DFT results

According to r2SCAN meta-GGA, Heusler MnFe2Si has a strongest Raman line of 295 cm-1.